Computed values

Ca₂Ni₃RuSi₄ (calcium nickel ruthenium silicide) (#115) by r2SCAN → absorptive part of the interband relative permittivity at 3 eV 9.3, absorptive part of the interband relative permittivity at 5 eV 7.4
Sr-Au-Sn compound Sr₃Au₃Sn₈ (#12) by r2SCAN → shortest Au–Sn distance 2.76 angstrom, first-neighbor distance r(Sn–Sn) 2.96 angstrom, shortest Sr–Sn distance 3.31 angstrom
RbAg₂ReBr₈ (rubidium silver rhenium bromide) (#2) by r2SCAN+rVV10 → electronic DOS at the Fermi energy 0.22 per eV per atom
TlCdRhI6 (P312) by LDA → calculated min. direct gap 1.158 eV
YCu2Al3 (P6/mmm) by r2SCAN → V/N 16 Å^3/atom
hexagonal Ni₃N(112̄1), half a plane of N termination above 3 Ni by r2SCAN → mean of the two principal surface stresses (tension positive) 2.4 N/m
Mg-In-Sn compound Mg₂In₈Sn (#123) by r2SCAN → ρλ along the worst axis 12.2 ×10⁻¹⁶ Ω m²
NaPbF₃ (sodium lead fluoride) (#161) by r2SCAN → energy offset between the first and second valence bands 0.11 eV
beta-AgIO₃ by r2SCAN+rVV10 → ΔE_f -0.4 eV/atom [experiment: AgIO3 (Pca21): formation enthalpy -42.02 kcal/mol (298 K)]
Ra₂ZnMoO₆ (radium zinc molybdenum oxide) (#225) by r2SCAN → calculated E_g (direct) 2.70 eV, calculated E_g^SOC 2.58 eV
VSnPtS₆ (vanadium tin platinum sulfide) (#156) by LDA (remark: doubtful: it includes the strain energy of another functional's geometry) → ΔE_f -0.6 eV/atom
Fe-Mn-Al compound Fe₂MnAl (#123) by r2SCAN → bandwidth of hyperbolic dispersion 0.00 eV, average imaginary part of the interband relative permittivity (800–2500 nm) 43
C9H9N3O5 (P-1) by r2SCAN+rVV10 → m*_DOS (electrons) 6.0 m0, effective conduction band density of states (300 K) 3.7e+20 cm⁻³, ΔE to next CB 0.00 eV, hole mass 40 m0, m_dh* 16 m0, effective density of states in the valence band at 300 K 1.7e+21 cm⁻³
Mg₃₀CoMnO₃₂ (magnesium cobalt manganese oxide) (#123) by r2SCAN+U → energy above the convex hull 4 meV per atom, crystallographic density D_x 3.75 g/cm³
SnMg₂SiN₄ (#82), uniaxial strain ε = +2% along [001] by r2SCAN → calculated min. direct gap 2.896 eV
Al₂MgCa₄Si₃O₁₄ (#1) by r2SCAN (remark: signs depend on the cell's orientation) → ionic contribution to the Pockels coefficient r53 0.68 pm/V, ionic contribution to the Pockels coefficient r33 0.66 pm/V, ionic contribution to the Pockels coefficient r31 0.44 pm/V, ionic contribution to the Pockels coefficient r23 0.48 pm/V, ionic contribution to the Pockels coefficient r12 0.38 pm/V, ionic contribution to the Pockels coefficient r43 -0.31 pm/V
W-Pt compound WPt₂ (#63) by r2SCAN → 450 nm reflectance 61 %, 550 nm reflectance 57 %, 633 nm reflectance 55 %, 650 nm reflectance 55 %
Ce₂SbS₅Br (#14) by r2SCAN → CB effective mass m_e* at 2° from the a* direction 44 m0
Cr-Ga compound CrGa₄ (#229) by HSE06 with spin–orbit coupling → intrinsic electrical conductivity divided by the relaxation time at 300 K 31 ×10¹⁸ per Ω m s, intrinsic electrical conductivity divided by the relaxation time at 600 K 34 ×10¹⁸ per Ω m s, intrinsic electrical conductivity divided by the relaxation time at 900 K 39 ×10¹⁸ per Ω m s
Fe-Co-Ga compound Fe₅CoGa₂ (#55) by r2SCAN → modulus of rigidity 71 GPa, modulus of elasticity in tension 185 GPa
KAsOF₄ (#14), positive charge carriers (holes) by r2SCAN with spin–orbit coupling (remark: The holes are so heavy that they may hop rather than move in bands, which the calculation assumes) → (S²σ/τ)_max at T = 300 K 4.6 ×10¹⁰ W/(m K² s), (S²σ/τ)_max at T = 600 K 4.4 ×10¹⁰ W/(m K² s), (S²σ/τ)_max at T = 900 K 4.5 ×10¹⁰ W/(m K² s)
BePo (#216) by HSE06+D3 → calculated E_g (direct) 2.87 eV, calculated E_g^SOC 1.22 eV, crystallographic density D_x 7.67 g/cm³, energy above the lowest-energy combination of other phases -86 meV per atom [experiment: density 7.3 g/cm³ (sphalerite)]
Sr₂O₂F₂ (#12), positive charge carriers (holes) by HSE06 with spin–orbit coupling → 600 K Seebeck coefficient when doped to 1e+18 carriers per cubic centimeter 717 μV K⁻¹, 600 K Seebeck coefficient when doped to 1e+19 carriers per cubic centimeter 519 μV K⁻¹, 600 K Seebeck coefficient when doped to 1e+20 carriers per cubic centimeter 320 μV K⁻¹, 600 K Seebeck coefficient when doped to 1e+21 carriers per cubic centimeter 130 μV K⁻¹
Sc2ZrN (Immm), (011) surface, ending in half a plane of Zr over Sc by r2SCAN → work function 3.3 eV
HfRu2B2 (I4/mmm) by PBEsol → frequency of the lowest Γ-point optical mode (negative values denote imaginary frequencies) 123.1 cm-1
FrRbAg₂Te₂ (francium rubidium silver telluride) (#164), constrained to the FrKAg₂Te₂ lattice by r2SCAN (remark: without LO-TO splitting) → highest-frequency Γ mode without LO–TO splitting 132 cm-1
MgCrF₄ (magnesium chromium fluoride) (#15), T/K = 300 by r2SCAN+U → phonon frequency at which cumulative κ_lat reaches 50% of the total 73 cm-1, phonon frequency at which cumulative κ_lat reaches 90% of the total 274 cm-1
ScLa₂SbO₇ (#74), T/K = 600 by r2SCAN → median phonon mean free path for heat conduction 10 nm, median velocity of the phonons responsible for heat conduction 3.2 km s⁻¹, κ-weighted median phonon relaxation time 2.6 ps
h-BN (#194), antisite N on the B sublattice (NB) by HSE06 (remark: N_B(+2) may not be converged) → transition level ε(2+/+) measured from the VBM 0.23 eV, transition level ε(2+/+) measured down from the CBM 5.32 eV
C₂₄H₂₄MnN₆O₈S₂ (#2) by r2SCAN+rVV10 → bulk elastic modulus 26 GPa
LiEuO₂ (lithium europium oxide) (#62), (100) facet, 11.3 Å thick film by r2SCAN → surface EA 4.4 eV
Cu₂MnHfS₄ (copper manganese hafnium sulfide) (#121) by r2SCAN → C11 91.7 GPa, C12 68.6 GPa, C13 64.4 GPa, C33 93.9 GPa, C44 21.5 GPa, C66 30.6 GPa